Computed values

rock-salt lanthanum mononitride (Fm-3m); r²SCAN; average electron effective mass 0.26 m0
Ba1 Mg9 Rh2 (I4_1/amd); r²SCAN; imaginary part of the interband dielectric function at 3 eV 7.5; imaginary part of the interband dielectric function at 5 eV 3.2
columbite-type manganese(II) tantalate; r²SCAN+U; average Mn Bader charge 1.62 e; average Ta Bader charge 2.99 e; average O Bader charge -1.27 e
Hf2 Mg1 Zr1 (P4mm), (110) facet, 8.8 Å slab; r²SCAN; surface energy 1.65 J/m2
MnVWO6 (P-1); r²SCAN+U; volume per atom 11.2 Å³/atom
Co1 Mg1 O2 (P2_1/m); r²SCAN+U (remark: without LO-TO splitting); maximum zone-center phonon frequency (no LO-TO splitting) 596 cm-1
Cu1 Ga1 Mg2 Se4 (I-42m), Si substituting for Ga; r²SCAN with HSE06 band edges (remark: further charges may be stable); zero-phonon line (ZPL) for hole capture at q = -1 2.06 eV; lattice relaxation energy for hole capture by the -1 charge state 1.02 eV; PL band maximum ħω_max for radiative capture of a VBM hole in charge state -1 1.04 eV; FWHM at 300 K of the luminescence from hole capture by a centre of charge -1 0.55 eV
HgTiTeO6 (P-31c); r²SCAN; electron DOS effective mass 0.40 m0; effective conduction band density of states (300 K) 6.4e+18 cm⁻³; ΔE to next CB 0.39 eV; hole effective mass 1.2 m0; effective hole mass for density of states calculations 2.7 m0; effective density of states at the valence band edge at 300 K 1.1e+20 cm⁻³
K5Pr4Si4O16F (I-4); r²SCAN; K phonon band center 158 cm-1; Pr phonon band center 141 cm-1; Si phonon band center 591 cm-1; O phonon band center 451 cm-1; F phonon band center 215 cm-1
Na5Al2 (R-3m); GGA-PBEsol; lowest zone-center optical phonon frequency (negative if imaginary) 50.82 cm-1; ab-plane electron-phonon resistivity at 300 K 45.23 μΩ cm; phonon-limited resistivity along the c axis at 300 K 34.47 μΩ cm; electron-phonon mass enhancement parameter λ 0.490; electron mean free path λ (300 K) 5.704 nm
Bi2 Ga2 Sn1 (P4/mbm); r²SCAN+rVV10; L* value 92; a* 0.00; b* value 1; colour coordinate C* (CIELAB) 1
sinhalite (MgAlO(BO3)); HSE06; theoretical energy band gap 6.46 eV
Ba1 F8 Sb2 (C2/m); r²SCAN+rVV10; average electron effective mass 0.99 m0
V7 W6 (R-3m); r²SCAN; DOS(EF) 0.68 per eV per atom
boron(III) chloride (BCl3) (P6_3/m); r²SCAN+rVV10; average on-site harmonic force constant for boron 360 N/m; average on-site harmonic force constant for chlorine 152 N/m
Cu1 Ni2 Sc3 (P4/mmm); MACE-MPA-0 (machine-learned potential); lowest zone-center optical phonon frequency (negative if imaginary) 82.39 cm-1